Sr4N2HI (#166) / r2SCAN / static permittivity: 16
CrSiS3 (R-3) / r2SCAN+rVV10 and HSE06 / static permittivity: 9
rubidium gold fluoride (RbAuF4) (#71) / r2SCAN+D3(BJ)-ATM / static permittivity: 5
BaGeS3 (#14) / r2SCAN and r2SCAN+rVV10 / static permittivity: 14
cesium gold germanide (Cs3AuGe4) (#59) / r2SCAN / static permittivity: 12
AgBF4 (#62) / r2SCAN / static permittivity: 8
neodymium magnesium hafnium oxide (Nd2MgHfO6) (#14) / r2SCAN / static permittivity: 21
rhombohedral KNbO3 (R3m), +0.75% uniaxial strain along [1-100] / r2SCAN (remark: doubtful: the cells may differ in a second way, such as a distortion that only some of them made, so their differences needn't come from the stated change) / static permittivity: 34 [lab value: unstrained KNbO3 (Amm2): static permittivity = 700 (293 K, approximate value)]
barium cobalt tin oxide (BaCo2Sn2O7) (#12) / r2SCAN+U and PBEsol+U / static permittivity: 17
TiOBr (#59) / r2SCAN+U+rVV10 and HSE06 / static permittivity: 11
ZnSiO3 (#38) / SOGGA / static permittivity: 6
cesium titanium bromide (CsTiBr3) (#12) / r2SCAN+U+rVV10 and HSE06 / static permittivity: 7
CoSi3P3 (P21) / r2SCAN / static permittivity: 20
lead titanium oxide (PbTi2O5) (#59), pressurized to 1.5 GPa / PBEsol / static permittivity: 26
YAg3P2S8 (#15) / r2SCAN / static permittivity: 10
Cs2KRbCa4Sb4 (I4mm) / r2SCAN / static permittivity: 11